Computed values

formula, space group, method, cell volume [Å³], number of atoms in the cell
Mg11InSe8S4, P1, HSEsol, 1200, 48